Task: estimate the r²SCAN-L result for Ga3Cu12Ni (P63/mmc).
Answer: magnetic moment 0.00 μB per formula unit

Task: estimate the r²SCAN+rVV10 result for NiRhSb6 (C2/m).
Answer: magnetic moment 0.00 μB per formula unit